Calculated properties

Sn2GaTi6 (P-62m, hexagonal)
functional: r²SCAN+SOC
electronic density of states near the Fermi level (within about 0.2 eV): 0.773 states/eV per atom

RuNiKBr6 (P312, trigonal)
functional: r²SCAN+U+rVV10
ΔH_f: -0.80 eV atom⁻¹

Hf4CaSe8 (R-3m, rhombohedral)
functional: DFT-HSE06
theoretical energy band gap: 0.00 eV

U3AgCs2S8 (Cm, monoclinic)
functional: r²SCAN+rVV10
total spin moment M_spin with spin–orbit coupling (SOC): 4.67 μB per formula unit

ordered Cs0.5K0.5YbBi (P4mm, tetragonal)
functional: r²SCAN+rVV10
ΔH_f: -0.80 eV atom⁻¹

Pt2TbSi (Pnma, orthorhombic)
functional: DFT-r2SCAN
Bader volume averaged over Tb sites: 15.3 Å^3
Bader volume averaged over Pt sites: 21.5 Å^3
Bader volume averaged over Si sites: 11.7 Å^3

Tl2AgKO2 (Cm, monoclinic)
functional: DFT-HSE06
lowest optical-branch frequency at the BZ center (negative for an imaginary mode): 36.48 cm^-1

Ba3CrN3 (P63/m)
functional: DFT-r2SCAN
Ba-projected mean phonon frequency: 90 cm^-1
Cr-projected mean phonon frequency: 342 cm^-1
N-projected mean phonon frequency: 413 cm^-1

Nb2PdSe4S2 (C2/m)
functional: r²SCAN+rVV10
Bader volume averaged over Pd sites: 17.8 Å^3
Bader volume averaged over Nb sites: 12.6 Å^3
Bader volume averaged over Se sites: 25.4 Å^3
Bader volume averaged over S sites: 23.0 Å^3

TiTaSn (I4/mmm)
functional: DFT-r2SCAN
Bader volume averaged over Ti sites: 12.4 Å^3
Bader volume averaged over Ta sites: 18.5 Å^3
Bader volume averaged over Sn sites: 27.5 Å^3

PtNi3N (Pm-3m, cubic)
functional: DFT-r2SCAN
real part of the relative permittivity at 633 nm: -5.0
imaginary permittivity ε″ at 633 nm: 13

Zn2Mg10Sr (Fmmm, orthorhombic)
functional: DFT-r2SCAN
second-order elastic constant C11: 65.6 GPa
second-order elastic constant C12: 25.2 GPa
second-order elastic constant C13: 25.1 GPa
second-order elastic constant C22: 75.0 GPa
second-order elastic constant C23: 25.7 GPa
second-order elastic constant C33: 65.1 GPa

CdBiO3 (R3, rhombohedral), wavelength: 430, thickness: 400, diameter: 20, bias: 0.8, gap: HSE06, bands: semilocal, shift: 0.12
functional: a photodiode's simulation (drift-diffusion from r²SCAN and HSE06, with an input set by hand)
remark: with an input set by hand
photodiode 3 dB bandwidth: 11.36 GHz
QE (λ = 430 nm): 99 %
bandwidth-efficiency product: 11.30 GHz
saturation photocurrent density: 3391.3 A/cm²

ScRhAl (P-62m)
functional: DFT-r2SCAN
ε_2 at 3 eV excluding the intraband (Drude) term: 16
ε_2 at 5 eV excluding the intraband (Drude) term: 8.2

ThNCl (P4/nmm)
functional: DFT-HSE06
ion-clamped dielectric constant: 5.23
index of refraction: 2.29
n_max − n_min: 0.173
normal-incidence reflectivity from ε_∞: 0.153
α_el: 8.19 Å³ per formula unit

Rh2BaGe4S6 (Pbca, orthorhombic), Se atom occupying a S lattice site (Se_{S}), site 8c at 0.13 0.22 0.88, in the growth that favours it most
functional: r²SCAN with HSE06 band edges
formation energy at the VBM for charge state 0: 0.09 eV